| formula | space group | theory | remark | result |
|---|---|---|---|---|
| LiO2Cl | Cmcm | r²SCAN+D4 | without LO-TO splitting | maximum zone-center phonon frequency (no LO-TO splitting) 848 cm^-1 |
| NiRh4Pt7 | P-3m1, trigonal | r2SCAN meta-GGA | - | d_NN(Ni–Pt) 2.61 Å; d_NN(Rh–Pt) 2.72 Å |
| CaCu2SiSe4 | I-42m, tetragonal | evGW0@r²SCAN | doubtful: the k-mesh, or the interpolation on it, may be too coarse | calculated band gap 2.09 eV |
| Lu3CdN | Pm-3m, cubic | r2SCAN meta-GGA | - | compression modulus 100 GPa |